La5O2NS4 in C2/m, monoclinic, H_i defect, in the growth environment that most promotes this defect
functional: r2SCAN with HSE06 band edges
E_form (EF at midgap): -0.03 eV

beta-Ge3N4 in P63/m, interstitial Ge, in equilibrium with the phases into which the crystal would decompose
functional: r2SCAN with HSE06 band edges
remark: further charges may be stable
E_form (EF at midgap): 2.99 eV